First-principles data

| compound | symmetry | system | functional | remark | result | lab value |
|---|---|---|---|---|---|---|
| C13H19N3O2 | P2_1 | - | r2SCAN+rVV10 shifted to the HSE06 gap | - | refractive index n at 4° from [100] (λ = 589 nm) 1.60; RI at 589 nm (close to the ab-plane normal) 1.65; b-axis refractive index at 589 nm 1.72 | - |
| MgCd2ZnSe4 | I-4 | - | GW (G0W0@r2SCAN) | - | calculated VBM–CBM gap 2.58 eV | - |
| La2RuCu3Ga4 | P-4m2 | - | r²SCAN | - | Drude plasma frequency 3.75 eV; rms Fermi velocity ⟨v_F²⟩^(1/2) 4.47 ×10⁵ m/s; product of electrical resistivity ρ and carrier mean free path λ 16.8 ×10⁻¹⁶ Ω m²; lowest Drude plasma frequency 2.35 eV; largest principal plasma frequency 4.29 eV; product of bulk resistivity and mean free path (ρ0λ) along the optimal axis 13.3 ×10⁻¹⁶ Ω m² | - |
| ordered Mg0.2Zn0.8Pd | P4/mmm | - | r²SCAN | - | elastic constant C11 220 GPa; elastic constant C12 89.1 GPa; elastic constant C13 131 GPa; elastic constant C33 170 GPa; elastic constant C44 82.2 GPa; elastic constant C66 57.2 GPa | - |
| SrZr0.25Ge0.75O3/Sr0.5Pb0.5TiO3 interface, strained to Sr0.5Pb0.5TiO3 (001) | - | - | a dielectric-dependent hybrid+SOC | this method failed a lab check: barrier for electrons | conduction band step from SrZr0.25Ge0.75O3 to Sr0.5Pb0.5TiO3 -1.03 eV | - |
| Tl2Cu2Hf3Se8 | C2/m | - | HSE06 | - | calculated minimum direct band gap 1.38 eV; calculated band gap in the presence of spin-orbit coupling 1.22 eV | - |
| TiFeRuGe | F-43m | - | r²SCAN | - | me* 1.70 mₑ | - |
| Ca2CuAuN | P4/mmm | - | BLYP | - | mean atomic volume 19.6 Å³/atom | - |
| CrTiSnO6 | P4_2nm | - | r2SCAN+U | - | width of the fully spin-polarized energy window below the VBM 0.24 eV; absolute difference between majority- and minority-spin CBM energies 1.69 eV | - |
| Ba2Au5Ag5 | Pmmm | - | PBEsol | - | density of states within about 0.4 eV of the Fermi energy 0.379 states/eV per atom; Hill-averaged shear modulus GH 24.50 GPa; E_Hill 67.12 GPa; Poisson's ratio (Voigt–Reuss–Hill average) 0.370 | - |
| LiAc3Mn2O9 | P-3m1 | - | r2SCAN+U | - | O 2p orbital occupancy per atom 4.8; occupied O 2p band center relative to the valence band maximum -2.02 eV | - |
| Sc2InGe2 | P4/mbm | - | r²SCAN | - | CIE 1976 lightness 79; color coordinate a* 2; CIE 1976 b* coordinate -2; chroma C* 2 | - |
| Mg4ZnCdS6 | C2/m | at 15 GPa | r²SCAN | - | calculated Eg^dir 2.362 eV | - |
| MgTiZn2 | P4/mmm | - | r²SCAN | - | CIE 1976 lightness 78; color coordinate a* -3; CIE 1976 b* coordinate 1; chroma C* 3 | - |
| Li4HgAs2 | R-3m | - | r²SCAN | - | calculated VBM–CBM gap 0.77 eV | - |
| Ti2CCl2 | R-3m | - | r2SCAN+rVV10 | - | formation energy -1.66 eV/atom | - |
| CsCuCdS2 | Cmme | - | r²SCAN | - | direction-averaged hole mass mh (harmonic mean) 1.490 mₑ; Hill-averaged shear modulus GH 9.49 GPa; E_Hill 25.02 GPa; Poisson's ratio (Voigt–Reuss–Hill average) 0.319; polycrystalline longitudinal sound velocity 2.803 km s⁻¹; speed of sound (shear waves, polycrystal) 1.446 km s⁻¹ | - |
| Nb5Se2S2 | C2/m | - | r²SCAN | - | Im ε_inter at ħω = 0.5 eV 70; Im ε_inter at ħω = 0.75 eV 48; Im ε_inter at ħω = 1 eV 36; Im ε_inter at ħω = 1.25 eV 23; Im ε_inter at ħω = 1.5 eV 20; Im ε_inter at ħω = 2 eV 20 | - |
| Y3AsO6 | Cmc2_1 | - | r²SCAN | - | ΔE_hull 72 meV atom⁻¹; atomisation energy per atom 6.42 eV/atom; density ρ 5.13 g/cm^3 | - |
| Tl2CuPSe4 | I-4 | - | HSE06 | - | calculated VBM–CBM gap 1.50 eV | - |
| La2H4Se | R-3m | - | r2SCAN shifted to the HSE06 gap | - | photon energy hν at the 1 per micron onset of direct absorption 3.28 eV; calculated onset–gap separation (E_onset − E_gap) 0.41 eV; photon energy hν at the 10 per micron onset of direct absorption 3.80 eV; direct-transition absorption coefficient α(589 nm) 0.00 per μm; ideal solar cell efficiency for a 0.5 μm thick absorber with direct absorption only 2.7 % | - |
| barium bismuth titanate (BaBi4Ti4O15) | Cmc2_1 | - | r2SCAN+U | - | calculated VBM–CBM gap 3.12 eV | optical gap = 3.2 eV (orthorhombic Aurivillius, direct, UV-vis absorption) |
| Mg4Ru | I4/m | - | r²SCAN | - | Im ε_inter at ħω = 3 eV 20; Im ε_inter at ħω = 5 eV 4.1 | - |
| NbP (001)/GaBO3 (10-14) stack | - | - | r2SCAN+rVV10 | - | shortest interatomic distance across the interface 2.08 angstrom | - |
| RuGa on ZnO(10-10) | - | - | r2SCAN with HSE06 band edges | this method failed its lab check | n-SBH 0.01 eV; p-SBH 2.49 eV | - |
| Pd7ZnSb2Te2 | I4/mmm | - | r²SCAN | - | N(EF) 0.37 per eV per atom | - |
| NaPd3Si2 | Imm2 | - | r2SCAN+SOC | The undoped crystal's own electrons and holes change the coefficient by 10 μV/K or more up to 10²¹ per cm³ at 300 K, up to 10²¹ at 600 K and up to 10²¹ at 900 K, and the second set's often at heavier doping and lower temperature too. Those values, of which some even have their sign reversed, hang on the overlap, and on giving electrons and holes the same relaxation time. HSE06 gives these bands no gap | intrinsic Seebeck coefficient along the c axis at 300 K 0 μV/K; intrinsic Seebeck coefficient along the c axis at 600 K 3 μV/K; intrinsic Seebeck coefficient along the c axis at 900 K 5 μV/K | - |
| BaSrZnGe | F-43m | - | HSE06 | - | calculated VBM–CBM gap 0.00 eV | - |
| calcium scandium oxide (CaSc2O4) | Pnma | +4.5% uniaxial strain along [010] | rigid-ion Morse (force field) | - | strain-induced change in total energy 19.41 meV atom⁻¹; stress along the uniaxial loading direction (positive for tension) 11.42 GPa | - |
| amorphous zirconium hafnium oxide (Hf/(Zr+Hf) = 0.43) | - | - | r2SCAN+rVV10 | a learned potential made the glass; this method failed its lab check; its conductivities tend to be low | κAF at 300 K 0.943 W/m-K; α(300 K) 0.367 mm²/s | - |
| platinum monogermanide (PtGe) | P6_3/mmc | - | AM05 | doubtful | ⟨vF⟩ 7.903 10⁵ m/s | - |
| CuHg2InS4 | Pmn21 | - | r²SCAN | may be too low, without LO-TO splitting | upper limit of the phonon spectrum 317 cm⁻¹ | - |